Calculated properties

Calculations on conduction electrons in Cd3O2Cl2 (#14) with r²SCAN + spin-orbit coupling yield a Seebeck coefficient at room temperature and a carrier concentration of 1e+18 cm⁻³ of -314 μV/K, a Seebeck coefficient at room temperature and a carrier concentration of 1e+19 cm⁻³ of -136 μV/K and a Seebeck coefficient at room temperature and a carrier concentration of 1e+20 cm⁻³ of -36 μV/K.
With HSE06 + spin-orbit coupling, we obtain for electrons in anti-Ruddlesden-Popper Sr4P2O (I4/mmm) a Seebeck coefficient at room temperature and a carrier concentration of 1e+18 cm⁻³ of -360 μV/K, a Seebeck coefficient at room temperature and a carrier concentration of 1e+19 cm⁻³ of -175 μV/K and a Seebeck coefficient at room temperature and a carrier concentration of 1e+20 cm⁻³ of -50 μV/K.
Calculations on conduction electrons in InO(OH) (#31) with HSE06 + spin-orbit coupling yield a Seebeck coefficient at room temperature and a carrier concentration of 1e+18 cm⁻³ of -329 μV/K, a Seebeck coefficient at room temperature and a carrier concentration of 1e+19 cm⁻³ of -148 μV/K and a Seebeck coefficient at room temperature and a carrier concentration of 1e+20 cm⁻³ of -40 μV/K.
Calculations on free holes in Ca2BN2H (#62) with HSE06 + spin-orbit coupling yield a Seebeck coefficient at room temperature and a carrier concentration of 1e+18 cm⁻³ of 532 μV/K, a Seebeck coefficient at room temperature and a carrier concentration of 1e+19 cm⁻³ of 337 μV/K, a Seebeck coefficient at room temperature and a carrier concentration of 1e+20 cm⁻³ of 172 μV/K and a Seebeck coefficient at room temperature and a carrier concentration of 1e+21 cm⁻³ of 90 μV/K.
Calculations on conduction electrons in wollastonite-type CaGeO3 with HSE06 + spin-orbit coupling yield a Seebeck coefficient at room temperature and a carrier concentration of 1e+18 cm⁻³ of -392 μV/K, a Seebeck coefficient at room temperature and a carrier concentration of 1e+19 cm⁻³ of -202 μV/K and a Seebeck coefficient at room temperature and a carrier concentration of 1e+20 cm⁻³ of -63 μV/K.
Calculations on electrons in AgZn3GaS5 (P1) with r²SCAN + spin-orbit coupling yield a Seebeck coefficient at room temperature and a carrier concentration of 1e+18 cm⁻³ of -287 μV/K, a Seebeck coefficient at room temperature and a carrier concentration of 1e+19 cm⁻³ of -116 μV/K and a Seebeck coefficient at room temperature and a carrier concentration of 1e+20 cm⁻³ of -31 μV/K.
With r²SCAN + spin-orbit coupling, we obtain for electrons in PbTi2O5 (Pmmn) a Seebeck coefficient at room temperature and a carrier concentration of 1e+18 cm⁻³ of -637 μV/K, a Seebeck coefficient at room temperature and a carrier concentration of 1e+19 cm⁻³ of -439 μV/K, a Seebeck coefficient at room temperature and a carrier concentration of 1e+20 cm⁻³ of -242 μV/K and a Seebeck coefficient at room temperature and a carrier concentration of 1e+21 cm⁻³ of -65 μV/K.
Calculations on conduction electrons in InGeSe (#166) with HSE06 + spin-orbit coupling yield a Seebeck coefficient at room temperature and a carrier concentration of 1e+18 cm⁻³ of -174 μV/K and a Seebeck coefficient at room temperature and a carrier concentration of 1e+19 cm⁻³ of -54 μV/K.